| compound | symmetry | system | method | remark | result |
|---|---|---|---|---|---|
| Na6ZnSn2 | C2/m, #12 | - | r2SCAN | - | K/G 1.66; longitudinal acoustic velocity 3.33 km/s; transverse sound velocity 1.92 km/s; vm 2.13 km/s; Debye characteristic temperature 209 K; minimum lattice thermal conductivity κ_min 0.43 W/m-K |
| NaZn4P3 | R-3m, #166 | - | r2SCAN | - | m* of holes parallel to the (001) plane 0.39 m_0; hole effective mass along the c axis 2.4 m_0 |
| Ca3Mg4 | I4/mmm, #139 | - | r2SCAN | - | unit cell dimension a 3.759 Å; c-axis length 29.94 Å; density ρ 1.707 g/cc; average nearest-neighbor distance ⟨dNN⟩ 3.244 Å; minimum atomic pair distance r_min 3.082 Å |
| La2SnO | Cmcm | temperature: 300 | Boltzmann equation in r²SCAN | without scattering by electrons; metallic, and in good metals electrons carry most of the heat; the lattice part leaves out scattering by electrons, so may be too high | Tr(κL)/3 (r2SCAN, T = 300 K) 3.22 W/m-K; lattice contribution to the thermal conductivity along the least conducting axis at 300 K, calculated by solving the BTE with the r²SCAN functional 2.63 W/m-K; lattice thermal conductivity anisotropy ratio κ_max/κ_min at 300 K (BTE, r2SCAN) 1.47 |
| ordered Hf0.25Ti0.75O2 | Ia-3, #206 | - | HSE06 | - | magnetization M 0.00 μB per atom |
| Cu2HgSiTe2Se2 | C2, #5 | mobile electrons | r²SCAN+SOC | The undoped crystal's own electrons and holes change the coefficient by 10 μV/K or more up to 10¹⁸ per cm³ at 600 K and up to 10¹⁹ at 900 K, and the second set's often at heavier doping and lower temperature too. Those values hang on the gap, and on giving electrons and holes the same relaxation time. r2SCAN usually makes a gap too narrow. HSE06 gives these bands a gap of 0.76 eV | Seebeck coefficient at 300 K and a carrier concentration of 1e+18 cm⁻³ -184 μV/K; Seebeck coefficient at 300 K and a carrier concentration of 1e+19 cm⁻³ -119 μV/K; Seebeck coefficient at 300 K and a carrier concentration of 1e+20 cm⁻³ -56 μV/K |
| Ba2SrCaAu | P4/mmm | - | r2SCAN | - | interband imaginary permittivity ε″ at 0.5 eV 50; interband imaginary permittivity ε″ at 0.75 eV 33; interband imaginary permittivity ε″ at 1 eV 27; interband imaginary permittivity ε″ at 1.25 eV 23; interband imaginary permittivity ε″ at 1.5 eV 14; interband imaginary permittivity ε″ at 2 eV 5.2 |
| zinc-blende Si0.5Ge0.5 | F-43m, #216 | Si vacancy defect complexed with a H interstitial defect, an ordered alloy | HSE06 | - | (3-/2-) thermodynamic transition level above the valence band edge 1.08 eV; (3-/2-) thermodynamic transition level below the conduction band edge 0.01 eV |
| YLuH2O2S2 | Pm, #6 | - | BLYP | doubtful: it includes the strain energy of another functional's geometry | formation energy -2.13 eV per atom |
| LiCoCl3 | P21/m | - | r²SCAN+U+rVV10 shifted to the HSE06 gap | - | refractive index n (λ → ∞) 1.71; ε_inf 2.94; optical constant n at 589 nm 1.74; long-wavelength Δn 0.021; Δn at 589 nm 0.024; Abbe number (νd) 37 |
| LaGaI | P-3m1, #164 | - | r²SCAN+rVV10 | - | density of states at the Fermi energy including spin-orbit interaction 0.14 per eV per atom |
| Ni2InAs | Pbcm, #57 | - | r2SCAN | - | real part of the dielectric function at 633 nm -4.8; imaginary permittivity ε″ at 633 nm 15 |